{"compound": "caesium hexafluoroantimonate", "space_group": "R-3, rhombohedral", "system": "gap: HSE06, wavelength: 589, thickness: 500", "method": "r2SCAN with independent particles and HSE06's gap, at 589 nm", "refractive index at 589 nm, if that lies below the direct gap": 1.45, "birefringence at 589 nm, if that lies below the direct gap": 0.008}
{"compound": "Tl2SrCl4", "space_group": "I4/mmm, tetragonal", "system": "gap: HSE06, wavelength: 589, thickness: 500", "method": "r2SCAN+rVV10 with independent particles and HSE06's gap, at 589 nm", "refractive index at 589 nm, if that lies below the direct gap": 2.06, "birefringence at 589 nm, if that lies below the direct gap": 0.024}
{"compound": "Cs2HfF6", "space_group": "P-3m1", "system": "gap: HSE06, wavelength: 589, thickness: 500", "method": "r2SCAN with independent particles and HSE06's gap, at 589 nm", "refractive index at 589 nm, if that lies below the direct gap": 1.52, "birefringence at 589 nm, if that lies below the direct gap": 0.017}
{"compound": "LiReO4", "space_group": "P3121", "system": "gap: HSE06, wavelength: 589, thickness: 500", "method": "r2SCAN with independent particles and HSE06's gap, at 589 nm", "refractive index at 589 nm, if that lies below the direct gap": 1.80, "birefringence at 589 nm, if that lies below the direct gap": 0.008}
{"compound": "TmAg2AsS4", "space_group": "P2, monoclinic", "system": "gap: HSE06, wavelength: 589, thickness: 500", "method": "PBE with independent particles and HSE06's gap, at 589 nm", "remark": "4f levels left out", "refractive index at 589 nm, if that lies below the direct gap": 3.71, "birefringence at 589 nm, if that lies below the direct gap": 0.998}
{"compound": "Ba5Nb2O10", "space_group": "C2", "system": "gap: HSE06, wavelength: 589, thickness: 500", "method": "r2SCAN with independent particles and HSE06's gap, at 589 nm", "refractive index at 589 nm, if that lies below the direct gap": 2.11, "birefringence at 589 nm, if that lies below the direct gap": 0.011}
{"compound": "hafnium carbodiimide", "space_group": "C2/c, monoclinic", "system": "gap: HSE06, wavelength: 589, thickness: 500", "method": "r2SCAN+rVV10 with independent particles and HSE06's gap, at 589 nm", "refractive index at 589 nm, if that lies below the direct gap": 2.14, "birefringence at 589 nm, if that lies below the direct gap": 0.922}
{"compound": "TlNbWO6", "space_group": "Ima2, orthorhombic", "system": "gap: HSE06, wavelength: 589, thickness: 500", "method": "r2SCAN with independent particles and HSE06's gap, at 589 nm", "refractive index at 589 nm, if that lies below the direct gap": 2.28, "birefringence at 589 nm, if that lies below the direct gap": 0.147}
{"compound": "lithium zinc vanadate", "space_group": "R3, rhombohedral", "system": "gap: HSE06, wavelength: 589, thickness: 500", "method": "r2SCAN with independent particles and HSE06's gap, at 589 nm", "refractive index at 589 nm, if that lies below the direct gap": 1.94, "birefringence at 589 nm, if that lies below the direct gap": 0.014}
{"compound": "Ra2MgCl6", "space_group": "Fm-3m, cubic", "system": "gap: HSE06, wavelength: 589, thickness: 500", "method": "r2SCAN+rVV10 with independent particles and HSE06's gap, at 589 nm", "refractive index at 589 nm, if that lies below the direct gap": 1.83, "birefringence at 589 nm, if that lies below the direct gap": 0.000}
{"compound": "Ti2O3(C2O4)", "space_group": "C2/m, monoclinic", "system": "gap: HSE06, wavelength: 589, thickness: 500", "method": "r2SCAN+rVV10 with independent particles and HSE06's gap, at 589 nm", "refractive index at 589 nm, if that lies below the direct gap": 2.07, "birefringence at 589 nm, if that lies below the direct gap": 0.261}
{"compound": "NaBr2(ClO2)", "space_group": "C2, monoclinic", "system": "gap: HSE06, wavelength: 589, thickness: 500", "method": "r2SCAN with independent particles and HSE06's gap, at 589 nm", "refractive index at 589 nm, if that lies below the direct gap": 2.09, "birefringence at 589 nm, if that lies below the direct gap": 1.341}